{"formula": "Tl2AgUBr8", "sg": "P2/m, #10", "xc": "r²SCAN+U", "electric field gradient (EFG) Vzz at thallium nuclei [×10²¹ V/m²]": 12.7, "asymmetry parameter η of the Tl EFG tensor": 0.12, "electric field gradient (EFG) Vzz at silver nuclei [×10²¹ V/m²]": -14.8, "asymmetry parameter η of the Ag EFG tensor": 0.15}
{"formula": "Sr3As2", "sg": "Immm", "xc": "r²SCAN", "bulk modulus [GPa]": 28}
{"formula": "AgMnO3", "sg": "P-1, #2", "xc": "r²SCAN+U", "elastic tensor component C11 [GPa]": 255, "elastic tensor component C12 [GPa]": 117, "elastic tensor component C13 [GPa]": 112, "elastic tensor component C22 [GPa]": 244, "elastic tensor component C23 [GPa]": 96.8, "elastic tensor component C33 [GPa]": 223}
{"formula": "Sr6ScAl(BO3)6", "sg": "R-3, #148", "case": "Be-on-B substitution, in the growth that favours it most", "xc": "r²SCAN with HSE06 band edges", "defect formation energy ΔHD,q (q = +1, EF = EV) [eV]": 0.89, "defect formation energy ΔHD,q (q = 0, EF = EV) [eV]": 2.15, "defect formation energy ΔHD,q (q = -1, EF = EV) [eV]": 3.50}
{"formula": "K2GeCl6", "sg": "I4/m, #87", "xc": "r²SCAN", "C33 [GPa]": 20.08, "C44 [GPa]": 8.00, "Poisson's ratio (Hill)": 0.319, "polycrystalline longitudinal sound velocity [km s⁻¹]": 3.170, "S-wave velocity of the polycrystalline material [km s⁻¹]": 1.635, "Debye temperature (elastic) [K]": 184.2}
{"formula": "ZnPtTeO6", "sg": "P-31c, #163", "xc": "r²SCAN", "formation energy [eV/atom]": -1.05}
{"formula": "TaNb6Pd", "sg": "Pm-3, #200", "xc": "r²SCAN", "optical dielectric constant (real part, 633 nm)": -12, "dielectric loss factor ε″ at 633 nm wavelength": 34}
{"formula": "Eu2YTaO6", "sg": "P2_1/c, #14", "xc": "r²SCAN shifted to the HSE06 gap", "static refractive index n(0)": 2.25, "electronic part of the relative permittivity (εel)": 5.07, "refractive index n (λ = 589 nm)": 2.76, "static electronic birefringence": 0.051, "birefringence Δn at 589 nm": 0.221, "direct absorption edge (α = 1 μm⁻¹) [eV]": 2.14}
{"formula": "monoclinic zirconium(IV) oxide", "sg": "P2_1/c, #14", "case": "pair made of a Sc-on-Zr substitution and a N-on-O substitution", "xc": "PBE0", "remark": "the host may rearrange around N_O–Sc_Zr(+3)", "(+3/+2) level relative to the valence band maximum [eV]": 1.97}
{"formula": "Ru(0001)/Y2Si2O7(110) interface", "xc": "r²SCAN+rVV10", "interfacial distance [angstrom]": 2.19}
{"formula": "I41md NbAs(001) on P213 RuGe(100)", "xc": "r²SCAN+rVV10 with HSE06 band edges", "remark": "this method failed a lab check: a barrier's change between two metals on one substrate", "φBn [eV]": 0.34}
{"formula": "FrRbAg2Po2", "sg": "P-3m1, #164", "xc": "r²SCAN+rVV10", "atomic volume [A^3/atom]": 38.0}
{"formula": "Ca3AlGa2Si2NbO14", "sg": "C2, #5", "case": "+0.5% uniaxial strain along [100]", "xc": "GGA-PBEsol", "static εr": 26.1}
{"formula": "Y2GeS", "sg": "R-3m, #166", "xc": "r²SCAN", "DOS near EF (about ±0.4 eV) [states/eV per atom]": 0.241, "highest zone-center phonon frequency of the computed cell [cm⁻¹]": 243.8}
{"formula": "Be2SnGeP4", "sg": "I-4, #82", "xc": "r²SCAN", "calculated min. direct gap [eV]": 1.44, "calculated E_gap with SO coupling [eV]": 1.14}
{"formula": "Au6AlP3", "sg": "P-3m1, #164", "xc": "r²SCAN+rVV10", "mass density [g/cm3]": 12.61, "energy relative to competing phases [meV atom⁻¹]": 238, "cohesive energy Ec [eV/atom]": 3.68, "electronic DOS g(EF) [per eV per atom]": 0.33}
{"formula": "CuAsO4", "sg": "C2/m", "case": "N on O's site, site 4i at 0.44 0 0.14, in equilibrium with the phases into which the crystal would decompose", "xc": "r²SCAN+rVV10 with HSE06 band edges", "remark": "further charges may be stable", "defect formation energy ΔHD,q (q = +2, EF = EV) [eV]": 0.83, "defect formation energy ΔHD,q (q = +1, EF = EV) [eV]": 2.08, "defect formation energy ΔHD,q (q = -1, EF = EV) [eV]": 6.30}
{"formula": "MgCdZnS3", "sg": "P3m1, #156", "case": "-1.2% biaxial strain in the (0001) plane", "xc": "GGA-PBEsol", "elastic strain energy [meV atom⁻¹]": 2.439, "mean in-plane stress (negative in compression) [GPa]": -1.338}
{"formula": "alpha-quartz germanium(IV) oxide", "case": "pair made of a vacant O site and an Al-on-Ge substitution", "xc": "HSE06", "remark": "a lower state of Al_Ge–v_O(+2) may be missing", "(+2/+1) level relative to the valence band maximum [eV]": 0.45, "(+2/+1) level's depth below the conduction band minimum [eV]": 5.01}
{"formula": "CaSnSeS", "sg": "Pmm2, #25", "xc": "HSE06 with spin–orbit coupling", "intrinsic a-axis conductivity per unit relaxation time (σa/τ) at T = 300 K [×10¹⁸ per Ω m s]": 0.051, "intrinsic a-axis conductivity per unit relaxation time (σa/τ) at T = 600 K [×10¹⁸ per Ω m s]": 0.46, "intrinsic a-axis conductivity per unit relaxation time (σa/τ) at T = 900 K [×10¹⁸ per Ω m s]": 1.3, "intrinsic σ/τ along b at 300 K [×10¹⁸ per Ω m s]": 0.068, "intrinsic σ/τ along b at 600 K [×10¹⁸ per Ω m s]": 0.63, "intrinsic σ/τ along b at 900 K [×10¹⁸ per Ω m s]": 1.8}
{"formula": "La2NiSnN", "sg": "P2_1/m, #11", "xc": "r²SCAN", "spectral reflectance R(λ) at 450 nm [%]": 37, "spectral reflectance R(λ) at 550 nm [%]": 38, "spectral reflectance R(λ) at 633 nm [%]": 42, "spectral reflectance R(λ) at 650 nm [%]": 43}
{"formula": "Mg2ZnNpO6", "sg": "R3, #146", "xc": "r²SCAN", "calculated min. direct gap [eV]": 2.01, "calculated E_gap with SO coupling [eV]": 1.82}
{"formula": "Sr2HgUS5", "sg": "Cmc2_1, #36", "xc": "r²SCAN+rVV10", "calculated min. direct gap [eV]": 0.62}
{"formula": "C12H8N4O9", "sg": "P-1, #2", "xc": "r²SCAN+rVV10 shifted to the HSE06 gap", "static refractive index n(0)": 1.88, "electronic part of the relative permittivity (εel)": 3.52, "refractive index n (λ = 589 nm)": 1.98, "static electronic birefringence": 0.417, "birefringence Δn at 589 nm": 0.526, "Abbe number": 9.4}
{"formula": "C6H3KN2O4", "sg": "Cc, #9", "case": "p-type carriers", "xc": "r²SCAN with spin–orbit coupling", "remark": "The holes are so heavy that they may hop rather than move in bands, which the calculation assumes", "S at carrier concentration 1e+18 cm⁻³ and T = 900 K [uV/K]": 806, "S at carrier concentration 1e+19 cm⁻³ and T = 900 K [uV/K]": 608, "S at carrier concentration 1e+20 cm⁻³ and T = 900 K [uV/K]": 409, "S at carrier concentration 1e+21 cm⁻³ and T = 900 K [uV/K]": 207}
{"formula": "cubic Cs2KMnF6", "xc": "HSE06", "atomic volume [A^3/atom]": 19.0}
{"formula": "TiV2O7", "sg": "Pa-3, #205", "xc": "r²SCAN", "formation energy [eV/atom]": -2.75}
{"formula": "Y8Pt3AsTe4", "sg": "R-3m, #166", "xc": "r²SCAN+rVV10", "wavelength at the reflectance minimum [nm]": 690, "reflectivity at the bottom of the spectral dip [%]": 17}
{"formula": "LaCuRhGe2", "sg": "I-4m2, #119", "xc": "WC", "atomic volume [A^3/atom]": 18.2}
{"formula": "Ho3CuSiS7", "sg": "P6_3, #173", "xc": "r²SCAN", "largest phonon frequency in the Brillouin zone [cm⁻¹]": 574, "highest zone-center longitudinal optical phonon frequency [cm⁻¹]": 574, "phonon band center [cm⁻¹]": 222, "Debye temp. (from avg. phonon frequency) [K]": 425, "largest phonon band gap [cm⁻¹]": 95, "vibrational zero-point energy [meV atom⁻¹]": 41.2}
{"formula": "hexagonal La2O3", "sg": "P-3m1", "case": "Ge on La's site next to Y on La's site", "xc": "r²SCAN", "remark": "Ge_La–Y_La(-1) has rearranged away from the named sites; the host may rearrange around Ge_La–Y_La(-1); the host may rearrange around Ge_La–Y_La(-3)", "(−1/−3) level relative to the valence band maximum [eV]": 3.77}
{"formula": "RbCr2SnO8", "sg": "C2/m, #12", "xc": "r²SCAN+U", "3d-projected local density of states at the Fermi level per eV per chromium atom": 0.73, "5s-projected local density of states at the Fermi level per eV per tin atom": 0.015, "5p-projected local density of states at the Fermi level per eV per tin atom": 0.035, "2p-projected local density of states at the Fermi level per eV per oxygen atom": 0.15}